Computed values

- FH₄Li₅ in C2/m: r2SCAN unit cell volume 161.1 Å³, number of atoms in the cell 20
- V12Pt3Al in Pmmm: r2SCAN unit-cell volume 218.4 Å³, number of atoms in the cell 16